NbNi on an amorphous SiO2 substrate / r2SCAN with HSE06 band edges (remark: a learned potential made the glass; doubtful) / Schottky barrier to the valence band: 5.13 eV
AlMoTi2 (P4/mmm, No. 123), neutral missing titanium atom, 32-atom cell, from the pure elements / r2SCAN+SOC / defect formation enthalpy ΔH_f: 3.67 eV
CsLiTe2Zn (I-4m2, No. 119) / r²SCAN / frequency of the lowest Γ-point optical mode (negative values denote imaginary frequencies): 52.76 cm-1 / ε_∞ (isotropic average): 5.421 / isotropically averaged refractive index n(λ → ∞): 2.328 / birefringence Δn (n_e − n_o): -0.200
CaO4Y2 (Cmcm, No. 63) / r²SCAN / band center of the strongest IR absorption: 275 cm-1 / intensity of the strongest IR band: 2071 km/mol / ΣI_IR: 5978 km/mol / highest polar longitudinal optical phonon frequency: 615 cm-1
AlCa3Na3Sb4 (P6_3mc, No. 186) / r2SCAN+rVV10 / highest phonon frequency ω_max: 325 cm-1 / highest LO phonon frequency at Γ: 325 cm-1 / DOS-weighted average phonon frequency ω_av: 139 cm-1 / Debye temperature θ_D from the average phonon frequency: 266 K / largest frequency gap in the phonon band structure: 37 cm-1 / ZPE: 25.8 meV per atom
AlCa8Sn2 (Immm, No. 71) / r²SCAN / average Bader volume of Ca: 18.9 Å3 / average Bader volume of Al: 69.7 Å3 / average Bader volume of Sn: 64.1 Å3
CdSnTe2 (P3m1, No. 156), +3% biaxial strain in the (0001) plane, other dimensions held / LDA / energy relative to the unstrained structure: 13.42 meV per atom / average in-plane stress (σ_xx + σ_yy)/2 (tensile > 0): 2.052 GPa
B4N2O3 (Fmm2, No. 42) / r2SCAN+rVV10 / mass density: 2.29 g cm⁻³ / signed distance to the hull of all other phases (positive above): 98 meV per atom / cohesive energy: 6.78 eV/atom
CaEuPd4Tl2 (P-6m2) / r²SCAN / net spin moment: 0.88 μB per atom
glassy Te45Sb28Ge21Si6 / r2SCAN with HSE06's shift (remark: a learned potential made the glass; this method failed a lab check: Tauc gap, between like materials) / calculated band gap energy by the Tauc method: 0.580 eV
S3Sr2Zn (Pnma, No. 62), hydrogen interstitial defect / r2SCAN with HSE06 band edges / (-/+) defect level above the top of the valence band: 1.88 eV / (-/+) defect level below the bottom of the conduction band: 1.49 eV
wurtzite lithium bromide (P6_3mc, No. 186) / r²SCAN / energy above the convex hull: 0.0 meV per atom / cohesive energy: 3.20 eV/atom / mass density: 2.88 g cm⁻³ [experiment: LiBr (Fm-3m): cohesive energy 3.18 eV per atom (heats of formation), density 3.464 g/cm³ (298 K, given as specific gravity)]
KIF4 (potassium tetrafluoroiodate) (I4/mcm, No. 140) / r²SCAN / first-neighbor distance r(I–F): 2.04 angstrom / first-neighbor distance r(K–F): 2.76 angstrom
Ir3RhSn4Sr2 (P-4m2, No. 115) / r²SCAN / principal EFG component V_zz at the Sr site: 2.20 ×10²¹ V/m² / electric field gradient asymmetry η at the strontium nucleus: 0.32 / magnitude of C_Q(Sr): 16.2 MHz / highest-frequency Sr NQR line: 2.68 MHz / electric field gradient asymmetry η at the rhodium nucleus: 0.00
AuHK2O (P2_1/m, No. 11) / r2SCAN shifted to the HSE06 gap / energy at which direct absorption first reaches 1 per micrometre: 3.16 eV / calculated absorption edge offset above E_g: 0.43 eV / energy at which direct absorption first reaches 10 per micrometre: 3.19 eV / absorption coefficient at 589 nm from direct transitions: 0.00 per μm / theoretical maximum power conversion efficiency of a 0.5 μm thick solar cell from direct absorption: 2.6 %
ZnSe(110) (F-43m) on top of MgAl2Se4(0001) (R-3m), lattice match 2 / r2SCAN+rVV10 / work of interfacial separation: 0.173 J/m2 / shortest interatomic distance across the interface: 3.48 angstrom / potential step due to the interface dipole: 0.0392 eV
HTeY (P6_3/mmc, No. 194) / r²SCAN / mass density: 6.098 g cm⁻³ / avg. NN distance r_NN: 2.587 angstrom / a: 3.993 angstrom / length of lattice vector c: 8.580 angstrom / mean distance between the tellurium site and the 12 closest atoms: 3.149 angstrom
B2IrV2 (Pnnm, No. 58), neutral missing vanadium atom, site 4g at 0.32 0.87 0, V-rich / r²SCAN / defect formation enthalpy ΔH_f: 3.04 eV
ullmannite-type NiSbSe / r²SCAN / free-carrier plasma energy without interband screening: 2.93 eV / energy of the lowest plasmon mode: 19.34 eV / solar absorptance α_s (opaque): 46 % / visible light transmission (VLT) through a 10 nm film: 23 % / mean interband ε″ (800–2500 nm): 30
C8H4O4Zn (P2_1/c, No. 14) / r2SCAN+rVV10 / C11: 33.6 GPa / C12: 15.1 GPa / C13: 18.2 GPa / C22: 24.8 GPa / C23: 11.5 GPa / C33: 28.6 GPa
hexagonal barium monoaluminate (P6_3, No. 173), magnesium-for-aluminum substitution, site 2b at 1/3 2/3 0.8, in the growth that favours it most / r2SCAN with HSE06 band edges / E_form (E_F at midgap): 0.49 eV
KCrF3 (C2/m) / r2SCAN+U / net spin moment: 0.00 μB per atom
PS2SeZn (P-1, No. 2) / HSE06+D3 / calculated band gap: 2.93 eV
Bi2SSe2 (C2/m, No. 12), at 0.5 GPa / rev-vdW-DF2 / calculated band gap: 0.79 eV